formula  space group  case  functional  remark  result
AgZn8  C2/m, #12  -  DFT (r2SCAN)  -  formation energy -0.01 eV/atom
ScIn2AlO6  R3  -  DFT (r2SCAN)  -  √⟨u_c²⟩ of Sc at 298 K 0.064 Å; root-mean-square displacement of scandium perpendicular to the c axis at 298 K 0.062 Å; √⟨u_c²⟩ of In at 298 K 0.067 Å; root-mean-square displacement of indium perpendicular to the c axis at 298 K 0.060 Å; √⟨u_c²⟩ of Al at 298 K 0.065 Å; root-mean-square displacement of aluminum perpendicular to the c axis at 298 K 0.061 Å
AgCuGa2O4  P-6m2, #187  -  DFT (r2SCAN)  -  average LO phonon energy 66 meV
amorphous Ge28Se37S35  -  -  r²SCAN+rVV10  a learned potential made the glass; this method failed its lab check; its conductivities tend to be low  diffuson thermal conductivity (Allen-Feldman) at room temperature 0.149 W/m-K; coefficient of thermal diffusivity at room temperature 0.117 mm²/s
Sr3AcV2O8  C2, #5  -  r²SCAN+U shifted to the HSE06 gap  -  n_∞ 2.33; ε_inf 5.42; real refractive index (589 nm) 1.81; long-wavelength refractive-index anisotropy 0.468; birefringence at a wavelength of 589 nm 0.666; photon energy at which the direct absorption coefficient reaches 1 μm⁻¹ 1.88 eV
Au2Ir2Te5  R3m, #160  -  r²SCAN+rVV10  -  theoretical density 10.91 g/cc; energy above the convex hull of competing phases 172 meV atom⁻¹; crystal binding energy relative to isolated atoms 4.01 eV/atom; DOS at the Fermi level 0.39 per eV per atom
SrMg2Sb2  P-3m1  (10-12) surface, ending in half a plane of Sr over Mg  r²SCAN+rVV10  -  surface energy 0.74 J m⁻²
MgV5O12  P1, #1  -  r²SCAN+U  -  elastic modulus c24 4.0 GPa; elastic modulus c25 -5.1 GPa; elastic modulus c26 8.8 GPa; elastic modulus c34 3.5 GPa; elastic modulus c35 12.5 GPa; elastic modulus c36 -3.9 GPa